First-principles data

In2GaBAs4 (space group I-42m) | PBEsol | unit cell volume (Z = 2): 360.2 Å³ | volume per atom: 22.52 Å³
KBe2BO3F2 (space group No. 167) | PBE+D3 | volume of the unit cell (hexagonal axes): 650.5 Å³ | number of formula units Z: 6